At the LDA level, Ga4SnSe7 (Pc) shows a conventional cell volume of 602.6 Å³ and a number of formula units Z of 2. At the r²SCAN level, TaMnGe (P-62m) shows a conventional cell volume of 134.5 Å³ and a number of atoms in the cell of 9. According to PBE+D3(BJ), B4N2AsP (P1) (remark: doubtful: it relaxed to a cell whose proportions differ from the given one's by over 8%) has a conventional cell volume (Z = 1) of 80.45 Å³. At the r²SCAN level, HfTiZr2O8 (P-1) shows a conventional cell volume of 145.5 Å³, a number of atoms in the cell of 12 and a volume per atom of 12.13 Å³. According to SevenNet-l3i5 (machine-learned potential), Cd3BN3 (P4/mmm) has a conventional cell volume (Z = 1) of 98.53 Å³. According to GGA-PBE, NbTiSi4 (F222) has a conventional cell volume (24 atoms) of 346.9 Å³ and a volume per atom of 14.45 Å³. According to rev-vdW-DF2, 2H-niobium disulfide has a conventional cell volume (6 atoms) of 112.8 Å³. According to MS-PBEl, BaGa2 (Fd-3m) has a conventional cell volume of 593.4 Å³, a number of atoms in the cell of 24 and a volume per atom of 24.73 Å³. At the r2SCAN+D4 level, Sr2Zn2OSe2F2 (I4/mmm) shows a conventional cell volume of 310.3 Å³ and a number of atoms in the cell of 18. At the GGA-PBEsol level, fluorite-type cobalt disilicide (Fm-3m) shows a conventional cell volume of 151.0 Å³, a number of formula units Z of 4 and a volume per atom of 12.58 Å³. According to HSE, Au7Li (I4/mmm) has a conventional cell volume of 272.3 Å³, a number of atoms in the cell of 16 and a volume per atom of 17.02 Å³. According to SevenNet-l3i5 (machine-learned potential), titanium monosilicide (Cmmm) has a conventional cell volume of 58.71 Å³ and a number of formula units Z of 2.